| Formula | Symmetry | Theory | Interband ε2 (3 eV) | Interband ε2 (5 eV) |
|---|---|---|---|---|
| Sr2Pd2Sb | C2/c | r²SCAN+rVV10 | 8.8 | 5.8 |